Calculated properties

Crystal; Symmetry; Method; Result
LiMgAl₄; F4̄3m; r²SCAN; volume of the conventional unit cell (24 atoms) 439.1 Å³
AuGaSSe; I2₁2₁2₁; HSE06; volume of the conventional unit cell (Z = 4) 365.0 Å³
Hf₄CoP; I422; HISS; "volume of the conventional unit cell (12 atoms) 211.2 Å³; volume per atom 17.60 Å³"
ordered Hf₀.₂₅Zr₀.₅Ti₀.₂₅N; Pmm2; PBEsol; volume of the conventional unit cell (8 atoms) 89.03 Å³
vacancy-ordered double perovskite Rb₂SnBr₆; Fm3̄m; PBEsol; "volume of the conventional unit cell (36 atoms) 1200 Å³; volume per atom 33.34 Å³"
Cs₂AgF₄; Cmce; BLYP; "volume of the conventional unit cell (Z = 4) 666.4 Å³; volume per atom 23.80 Å³"
Dy₃GaS₆; Cmc2₁; r²SCAN; "volume of the conventional unit cell 909.6 Å³; number of formula units Z 4"
Ta₃PtGa₂C; Fd3̄m; r²SCAN; "volume of the conventional unit cell 1617 Å³; number of formula units Z 16; volume per atom 14.44 Å³"
cubic BP; -; PET-MAD-S 1.6+D3(BJ) (machine-learned potential); "volume of the conventional unit cell (8 atoms) 92.48 Å³; volume per atom 11.56 Å³"
KLiZnTe₂; I4̄m2; r²SCAN+D3(BJ)-ATM; "volume of the conventional unit cell 279.5 Å³; number of formula units Z 2; volume per atom 27.95 Å³"
Li2InSn; Fm-3m; r²SCAN; volume of the conventional unit cell (Z = 4) 310.8 Å³
YP; Fm3̄m; rev-vdW-DF2; volume of the conventional unit cell (Z = 4) 180.0 Å³
ScZrRh₂; P4/mmm; r²SCAN; "volume of the conventional unit cell 68.68 Å³; number of atoms in the cell 4"
Hf₆CoPt; Pm3̄; BEEF-vdW; "volume of the conventional unit cell 155.2 Å³; number of atoms in the cell 8"
Y₁₁Pt₄Zn₉; Cmmm; r²SCAN; volume of the conventional unit cell (Z = 2) 1056 Å³
MgCd₂Te₃; Cc; PBEsol; volume of the conventional unit cell (24 atoms) 813.2 Å³
Na₃Pt₉B₅; Cmcm; r²SCAN; "volume of the conventional unit cell 965.6 Å³; number of formula units Z 4"
YSc₂GaN₄; Pm; r²SCAN; "volume of the conventional unit cell 111.6 Å³; number of formula units Z 1; volume per atom 13.95 Å³"
ScGa2AlO6; R3; r²SCAN; "volume of the conventional unit cell (hexagonal axes) 294.1 Å³; number of atoms in the cell 30"
Mn₅Hg; C2/m; r²SCAN; "volume of the conventional unit cell 188.8 Å³; number of formula units Z 2"
Mg₂IrSn₂; Pn3̄m; PBE; "volume of the conventional unit cell 239.7 Å³; number of formula units Z 2; volume per atom 23.97 Å³"
Cu₂GeSeTe₂; Cm; PBEsol; volume of the conventional unit cell (12 atoms) 293.4 Å³
MgCuO2; Pmc21; PBEsol; "volume of the conventional unit cell 92.84 Å³; number of atoms in the cell 8"
Si₇C; R3; PBE; "volume of the conventional unit cell (hexagonal axes, 24 atoms) 384.2 Å³; volume per atom 16.01 Å³"